DFT results

r2SCAN meta-GGA run on CsBaAu3H6 in R3 finished: heat of formation = -0.3 eV atom⁻¹
SG4 run on KVSe2 in P63/mmc finished: heat of formation = -0.8 eV atom⁻¹
r2SCAN meta-GGA run on Ti3Mn2Fe in P4/mmm, -1.5% biaxial strain in the (001) plane (remark: doubtful) finished: softest optical mode frequency at q = 0 (negative if unstable) = 62.94 cm^-1
r2SCAN meta-GGA run on NiPtGe2 in P21/m finished: imaginary part of the interband dielectric function at 3 eV = 16, imaginary part of the interband dielectric function at 5 eV = 11
OFR2 run on HfRu3C in Pm-3m, +1.6% biaxial strain in the (110) plane, other dimensions held finished: mean density of states in a window of roughly ±0.2 eV centred on E_F = 0.303 states/eV per atom, strain energy = 13.40 meV atom⁻¹, mean in-plane stress σ_∥ (positive = tensile) = 10.00 GPa
r2SCAN meta-GGA run on Mn2TiS4 in Imma finished: cell volume per atom = 19 Å³/atom
r2SCAN meta-GGA run on LaYNi2Ge4 in Amm2 finished: heat of formation = -0.8 eV atom⁻¹
r2SCAN meta-GGA run on Li16Nb2ON8 in R-3, at 600 K finished: frequency at 50% cumulative lattice thermal conductivity = 92 cm^-1, frequency at 90% cumulative lattice thermal conductivity = 231 cm^-1